We ran PBEsol on SnB₃ (R3̄m) and found that its mass density is 5.295 g cm⁻³, its average nearest-neighbor distance is 1.895 angstrom, its cell parameter a is 6.640 angstrom, its cell parameter along the c axis is 7.448 angstrom and its mean bond length between the B site and its 2 nearest neighbours is 1.758 angstrom.